CdAlInS4 (I-4) by PET-OMat-S (machine-learned potential) -> mean atomic volume 26.0 A^3/atom
CrW$_4$ (R-3m) by DFT-PBEsol -> mean atomic volume 14.9 A^3/atom